| crystal | space group | method | result | measured |
|---|---|---|---|---|
| Au₂ZnIn intermetallic | P2₁/m, no. 11 | DFT-r2SCAN | energy above the convex hull 61 meV/atom; cohesion energy 2.87 eV/atom; density of states at the Fermi level 0.33 per eV per atom; γ_band 3.12 mJ/(mol K²); mass per unit volume 12.66 g cm⁻³; SOC-corrected formation energy -0.200 eV/atom | - |
| V | P63/mmc | DFT-r2SCAN | energy above the convex hull 96 meV/atom; cohesion energy 4.58 eV/atom; density of states at the Fermi level 0.60 per eV per atom; γ_band 1.41 mJ/(mol K²); mass per unit volume 6.23 g cm⁻³ | V (Im-3m): Sommerfeld coefficient 9 mJ/(mol K²), density 6.1 g/cm³ (293 K); V (phase not stated): cohesive energy 515 kJ/mol (sublimation enthalpy) |